Compound & Symmetry & Functional & Remark & Result \\
\hline
monoclinic TlHgInCl$_2$ & P2$_1$/m & r2SCAN+rVV10 & - & ΔE$_{hull}$ 98 meV atom⁻¹; cohesive energy per atom 2.49 eV/atom; ρ$_{calc}$ 6.62 g/cm^3; E$_{form}$ (SOC) -0.769 eV/atom \\
NaYZnSe3 & P21/m & r2SCAN+rVV10 & - & ΔE$_{hull}$ 89 meV atom⁻¹; cohesive energy per atom 4.06 eV/atom; ρ$_{calc}$ 4.47 g/cm^3 \\
La2CuGaSe5 & Cmc21 & r2SCAN+rVV10 & - & ΔE$_{hull}$ 43 meV atom⁻¹; cohesive energy per atom 4.75 eV/atom; ρ$_{calc}$ 6.11 g/cm^3 \\
trigonal Ba$_2$SrS$_3$ & P-3m1 & r2SCAN+rVV10 & - & ΔE$_{hull}$ 12 meV atom⁻¹; cohesive energy per atom 5.05 eV/atom; ρ$_{calc}$ 4.12 g/cm^3 \\
UICl2 & Cmcm & r2SCAN+rVV10 & - & ΔE$_{hull}$ 14 meV atom⁻¹; cohesive energy per atom 4.49 eV/atom; ρ$_{calc}$ 6.46 g/cm^3; E$_{form}$ (SOC) -1.926 eV/atom \\
La2PdSe3 & Pnma & r2SCAN+rVV10 & - & ΔE$_{hull}$ 46 meV atom⁻¹; cohesive energy per atom 5.42 eV/atom; ρ$_{calc}$ 6.94 g/cm^3 \\
triclinic C$_{16}$H$_{15}$NO$_3$S$_2$ & P-1 & r2SCAN+rVV10 & - & ΔE$_{hull}$ 228 meV atom⁻¹; cohesive energy per atom 4.94 eV/atom; ρ$_{calc}$ 1.44 g/cm^3 \\
SrCaZn & I4mm & r2SCAN & - & ΔE$_{hull}$ 28 meV atom⁻¹; cohesive energy per atom 1.92 eV/atom; ρ$_{calc}$ 3.18 g/cm^3 \\
hexagonal YGaO$_3$ & P6$_3$cm & r2SCAN & - & ΔE$_{hull}$ 38 meV atom⁻¹; cohesive energy per atom 6.09 eV/atom; ρ$_{calc}$ 5.58 g/cm^3 \\
orthorhombic YCuHfS$_4$ & Imma & r2SCAN & - & ΔE$_{hull}$ 10 meV atom⁻¹; cohesive energy per atom 5.42 eV/atom; ρ$_{calc}$ 5.06 g/cm^3; E$_{form}$ (SOC) -1.679 eV/atom \\
monoclinic LaBiS$_3$ & P2$_1$/m & r2SCAN+rVV10 & - & ΔE$_{hull}$ 45 meV atom⁻¹; cohesive energy per atom 4.66 eV/atom; ρ$_{calc}$ 5.68 g/cm^3; E$_{form}$ (SOC) -1.393 eV/atom \\
KMn(SO4)2 & P-1 & r2SCAN+U & - & ΔE$_{hull}$ 0.0 meV atom⁻¹; ρ$_{calc}$ 2.90 g/cm^3 \\
monoclinic Rb$_3$Ce$_2$AcS$_6$ & C2/m & r2SCAN+rVV10 & - & ΔE$_{hull}$ 4 meV atom⁻¹; cohesive energy per atom 4.93 eV/atom; ρ$_{calc}$ 4.33 g/cm^3; E$_{form}$ (SOC) -2.141 eV/atom \\
monoclinic Cs$_2$ThPo$_3$ & C2/m & r2SCAN+rVV10 & - & ΔE$_{hull}$ 0.0 meV atom⁻¹; cohesive energy per atom 3.75 eV/atom; ρ$_{calc}$ 6.54 g/cm^3; E$_{form}$ (SOC) -1.131 eV/atom \\
monoclinic CaAg$_2$PdF$_6$ & C2/m & r2SCAN & - & ΔE$_{hull}$ 72 meV atom⁻¹; cohesive energy per atom 3.82 eV/atom; ρ$_{calc}$ 5.42 g/cm^3 \\
orthorhombic ScSbO$_4$ & Cmmm & r2SCAN & - & ΔE$_{hull}$ 0.0 meV atom⁻¹; cohesive energy per atom 5.54 eV/atom; ρ$_{calc}$ 5.38 g/cm^3; E$_{form}$ (SOC) -2.547 eV/atom \\
SrCa2V2O8 & R-3m & r2SCAN & - & ΔE$_{hull}$ 1 meV atom⁻¹; cohesive energy per atom 6.02 eV/atom; ρ$_{calc}$ 3.89 g/cm^3 \\
PdGeTeO6 & P-31c & r2SCAN & - & ΔE$_{hull}$ 30 meV atom⁻¹; cohesive energy per atom 4.15 eV/atom; ρ$_{calc}$ 6.50 g/cm^3; E$_{form}$ (SOC) -1.113 eV/atom \\
trigonal SbSeF & P3m1 & r2SCAN+rVV10 & - & ΔE$_{hull}$ 105 meV atom⁻¹; cohesive energy per atom 3.30 eV/atom; ρ$_{calc}$ 5.75 g/cm^3; E$_{form}$ (SOC) -1.160 eV/atom \\
cubic Rb$_2$KAsBr$_6$ & Fm-3m & r2SCAN+rVV10 & - & ΔE$_{hull}$ 76 meV atom⁻¹; cohesive energy per atom 2.80 eV/atom; ρ$_{calc}$ 3.51 g/cm^3 \\
rhombohedral LiBa$_3$TaO$_6$ & R-3c & r2SCAN & - & ΔE$_{hull}$ 0.0 meV atom⁻¹; cohesive energy per atom 5.97 eV/atom; ρ$_{calc}$ 6.52 g/cm^3; E$_{form}$ (SOC) -3.001 eV/atom \\
tetragonal PmF$_3$ & I4/mmm & r2SCAN & 4f levels left out & ΔE$_{hull}$ 186 meV atom⁻¹; ρ$_{calc}$ 7.43 g/cm^3 \\
orthorhombic YInO$_3$ & Pnma & r2SCAN & - & ΔE$_{hull}$ 44 meV atom⁻¹; cohesive energy per atom 5.83 eV/atom; ρ$_{calc}$ 6.47 g/cm^3 \\
orthorhombic La$_3$PdCu$_3$ & Imm2 & r2SCAN & - & ΔE$_{hull}$ 41 meV atom⁻¹; cohesive energy per atom 4.27 eV/atom; ρ$_{calc}$ 7.09 g/cm^3 \\